When CaPtN (P4/mmm) is calculated with DFT (PBEsol), the volume of the unit cell (3 atoms) is 48.48 Å³.
We ran DFT (PBEsol) on InCu₅Sn₂ (Pmm2) and found that its cell volume V is 127.1 Å³, its number of formula units Z is 1 and its volume per atom is 15.89 Å³.
When AcAsS (Pnma) is calculated with r2SCAN+rVV10, the unit cell volume is 630.7 Å³, the number of atoms in the cell is 24 and the volume per atom is 26.28 Å³.
When CuPd₅As (P4/mmm) is calculated with DFT (r2SCAN), the cell volume is 106.4 Å³, the number of atoms in the cell is 7 and the volume per atom is 15.20 Å³.
When MnFe₂IrO₆ (R3) is calculated with r2SCAN+U, the cell volume (hexagonal axes, 30 atoms) is 316.2 Å³.
We ran DFT (PBE) on Ag8Te5Se3 (P1) and found that its unit-cell volume is 422.1 Å³ and its number of atoms in the cell is 16.
We ran DFT (PBE) on cubic AlP and found that its unit-cell volume (Z = 4) is 166.9 Å³.
When Sr₂Hf₇O₁₆ (R-3) is calculated with DFT (r2SCAN), the conventional cell volume (hexagonal axes, Z = 3) is 939.0 Å³.